Calculated properties

Compound & Symmetry & Case & Method & Remark & Result \\
\hline
Zr4AgZn5 & P4/mmm & - & r2SCAN & - & energy above the convex hull 64 meV/atom; crystal binding energy relative to isolated atoms 3.55 eV/atom; DOS at the Fermi level 0.37 per eV per atom; bare Sommerfeld coefficient 8.6 mJ/(mol K²); ρ_calc 7.47 g/cc \\
PdGaCrO6 & P4_2nm & - & r2SCAN & - & isochoric molar heat capacity at 50 K 11.7 J/(mol K); isochoric molar heat capacity at 100 K 50.4 J/(mol K); isochoric molar heat capacity at 200 K 119.7 J/(mol K); isochoric molar heat capacity at 298 K 161.1 J/(mol K); isochoric molar heat capacity at 600 K 204.3 J/(mol K); isochoric molar heat capacity at 1000 K 216.9 J/(mol K) \\
Cu6NbWTe8 & P-4m2 & - & r²SCAN+rVV10 & - & energy above the convex hull 40 meV/atom; crystal binding energy relative to isolated atoms 3.92 eV/atom; DOS at the Fermi level 0.32 per eV per atom; bare Sommerfeld coefficient 12.0 mJ/(mol K²); ρ_calc 6.87 g/cc; ΔH_f (incl. SOC) -0.161 eV/atom \\
double perovskite Ba2MgTeO6 & - & - & PBEsol & - & lowest ω_opt(Γ) (< 0 if imaginary) 122.7 cm^-1; orientationally averaged electronic relative permittivity ε_r,∞ 4.096; mean coefficient of linear thermal expansion at T = 300 K 11.48 ×10⁻⁶ K⁻¹; mode-averaged Grüneisen parameter at T = 300 K 1.724; C_p(300 K) 204.2 J/(mol K); entropy S at T = 298.15 K 219.6 J/(mol K) \\
Ba3Hf2O7 & I4/mmm & - & r²SCAN, quasi-harmonic to first order, at constant pressure, with the electrons' part, if any & - & heat capacity at constant pressure at 300 K (r2SCAN) 258 J/(mol K) \\
Al2GeO4(OH)2 & C2/c & - & r2SCAN & - & isochoric molar heat capacity at 50 K 9 J/(mol K); isochoric molar heat capacity at 100 K 42 J/(mol K); isochoric molar heat capacity at 200 K 116 J/(mol K); isochoric molar heat capacity at 298 K 165 J/(mol K); isochoric molar heat capacity at 600 K 226 J/(mol K); isochoric molar heat capacity at 1000 K 248 J/(mol K) \\
AuAl2 alloyed with Fe at 3 of 7 Au positions & - & - & r2SCAN & it fails the test of stability & excess volume relative to the pure elements 10.70 %; enthalpy of formation from the elements -0.2583 eV/atom; E_hull (compound itself excluded from the hull) 0.0959 eV/atom \\
LuAuIn & P-62m & - & r2SCAN & - & energy above the convex hull 0.0 meV/atom; crystal binding energy relative to isolated atoms 4.18 eV/atom; DOS at the Fermi level 0.30 per eV per atom; bare Sommerfeld coefficient 2.13 mJ/(mol K²); ρ_calc 12.37 g/cc; ΔH_f (incl. SOC) -0.826 eV/atom \\
Fe2Ta11Se8 & Pnnm & - & r2SCAN & - & energy above the convex hull 12 meV/atom; crystal binding energy relative to isolated atoms 6.17 eV/atom; DOS at the Fermi level 0.39 per eV per atom; bare Sommerfeld coefficient 19.3 mJ/(mol K²); ρ_calc 11.11 g/cc; ΔH_f (incl. SOC) -0.597 eV/atom \\
TiRu2CN2 & Cm & on the lattice of TiMo2CN2 & PBEsol+DMFT & - & γ 10.644 mJ/(mol K²) \\
NiPt4Ag3 & P3m1 & - & PBEsol+DMFT & - & γ 36.592 mJ/(mol K²) \\
ZrAu3Zn2 & P-3m1 & - & r2SCAN & - & energy above the convex hull 29 meV/atom; crystal binding energy relative to isolated atoms 3.54 eV/atom; DOS at the Fermi level 0.39 per eV per atom; bare Sommerfeld coefficient 5.46 mJ/(mol K²); ρ_calc 13.1 g/cc; ΔH_f (incl. SOC) -0.408 eV/atom \\